Q: What does r2SCAN give for alpha-AgVO3 in C2/c?
A: The elastic shear modulus is 9.8 GPa, the elastic modulus (E) is 27.2 GPa, the Poisson's ratio σ is 0.39, the crystallographic density D_x is 4.76 g/cc, the bulk modulus B is 35.6 GPa and the A^U is 3.1.
Experimentally, AgVO3 (orthorhombic) has a density of 5200 kg/m³.

Task: estimate the r2SCAN+rVV10 result for C14H15BrO in P21, #4.
Answer: elastic shear modulus 4.2 GPa, elastic modulus (E) 11.3 GPa, Poisson's ratio σ 0.35, crystallographic density D_x 1.60 g/cc, bulk modulus B 12.1 GPa and A^U 1.2

Q: What does r2SCAN give for V3Fe in Pm-3n, #223?
A: The elastic shear modulus is 89 GPa and the elastic modulus (E) is 230 GPa.

Q: What does r2SCAN give for La4RhAu3 in Pmm2, #25?
A: The elastic shear modulus is 17.4 GPa, the elastic modulus (E) is 48.4 GPa, the Poisson's ratio σ is 0.39, the crystallographic density D_x is 9.68 g/cc, the bulk modulus B is 70.0 GPa and the A^U is 0.79.

Q: What does r2SCAN give for MnRh2Al8 in Immm, #71?
A: The elastic shear modulus is 70.4 GPa, the elastic modulus (E) is 179 GPa, the Poisson's ratio σ is 0.27, the crystallographic density D_x is 4.88 g/cc, the bulk modulus B is 130 GPa and the A^U is 1.3.

Q: What does r2SCAN give for Y3InN4 in I4/mmm, #139?
A: The elastic shear modulus is 113 GPa and the elastic modulus (E) is 277 GPa.

Task: estimate the r2SCAN+rVV10 result for Rb2Mo3As3 in P-6m2, #187.
Answer: elastic shear modulus 25.2 GPa, elastic modulus (E) 63.0 GPa, Poisson's ratio σ 0.25, crystallographic density D_x 5.46 g/cc, bulk modulus B 36.0 GPa and A^U 2.3

Q: What does r2SCAN+U give for CaNiP2O7 in P-1?
A: The elastic shear modulus is 39.6 GPa, the elastic modulus (E) is 104 GPa, the Poisson's ratio σ is 0.31, the crystallographic density D_x is 3.65 g/cc, the bulk modulus B is 89.3 GPa and the A^U is 2.1.

Task: estimate the r2SCAN+rVV10 result for P3O7 in Pnma, #62.
Answer: elastic shear modulus 41 GPa and elastic modulus (E) 94 GPa

Q: What does r2SCAN give for Ta3Mn2Ru in P4/mmm?
A: The elastic shear modulus is 122 GPa, the elastic modulus (E) is 318 GPa, the Poisson's ratio σ is 0.30, the crystallographic density D_x is 14.3 g/cc, the bulk modulus B is 263 GPa and the A^U is 0.26.

Task: estimate the r2SCAN result for antifluorite Be2B.
Answer: elastic shear modulus 121 GPa and elastic modulus (E) 286 GPa
Experiment gives Be2B (Fm-3m) a shear modulus of 123 GPa (ceramic, ultrasonic velocity).

Task: estimate the r2SCAN+rVV10 result for Ag4Hg3Sn2Se9 in P1, #1.
Answer: elastic shear modulus 10 GPa and elastic modulus (E) 27 GPa

Task: estimate the r2SCAN result for LaY6Sc in P4/mmm.
Answer: elastic shear modulus 22.9 GPa, elastic modulus (E) 56.9 GPa, Poisson's ratio σ 0.24, crystallographic density D_x 4.50 g/cc, bulk modulus B 36.8 GPa and A^U 1.7

Q: What does r2SCAN give for Ca5Ge3O11 in P-1, #2?
A: The elastic shear modulus is 32.4 GPa, the elastic modulus (E) is 85.7 GPa, the Poisson's ratio σ is 0.32, the crystallographic density D_x is 3.80 g/cc, the bulk modulus B is 76.8 GPa and the A^U is 3.1.

Task: estimate the r2SCAN result for LaMg4Pd in Pmma, #51.
Answer: elastic shear modulus 22.7 GPa, elastic modulus (E) 59.0 GPa, Poisson's ratio σ 0.30, crystallographic density D_x 3.99 g/cc, bulk modulus B 48.3 GPa and A^U 1.3

Task: estimate the r2SCAN result for Mg3WO6 in Ia-3.
Answer: elastic shear modulus 88 GPa and elastic modulus (E) 220 GPa

Q: What does r2SCAN give for PtF4 in Fdd2, #43?
A: The elastic shear modulus is 20.0 GPa, the elastic modulus (E) is 51.9 GPa, the Poisson's ratio σ is 0.29, the crystallographic density D_x is 7.07 g/cc, the bulk modulus B is 36.0 GPa and the A^U is 1.5.
In experiments on it, the density is 7.08 g/cm³.

Q: What does r2SCAN give for Rh2InGa in P4/mmm, #123?
A: The elastic shear modulus is 74.8 GPa, the elastic modulus (E) is 198 GPa, the Poisson's ratio σ is 0.32, the crystallographic density D_x is 10.8 g/cc, the bulk modulus B is 188 GPa and the A^U is 0.42.

Q: What does r2SCAN give for La4Pd3Si in Pmm2, #25?
A: The elastic shear modulus is 17.3 GPa, the elastic modulus (E) is 47.7 GPa, the Poisson's ratio σ is 0.38, the crystallographic density D_x is 7.21 g/cc, the bulk modulus B is 66.4 GPa and the A^U is 0.66.

Q: What does r2SCAN give for Ag2SiSe3 in P21/c, #14?
A: The elastic shear modulus is 14 GPa and the elastic modulus (E) is 37 GPa.

Task: estimate the r2SCAN+U result for WMoO2(OH)2 in P-1, #2.
Answer: elastic shear modulus 35 GPa and elastic modulus (E) 94 GPa

Q: What does r2SCAN give for NiCrTe4 in C2/m, #12?
A: The elastic shear modulus is 10 GPa and the elastic modulus (E) is 27 GPa.

Q: What does r2SCAN+rVV10 give for TlAg4Se3 in P4/mmm, #123?
A: The elastic shear modulus is 10 GPa and the elastic modulus (E) is 28 GPa.

Task: estimate the r2SCAN result for Ba12Au6In in Im-3.
Answer: elastic shear modulus 7.7 GPa, elastic modulus (E) 19.8 GPa, Poisson's ratio σ 0.29, crystallographic density D_x 6.27 g/cc, bulk modulus B 16.1 GPa and A^U 0.80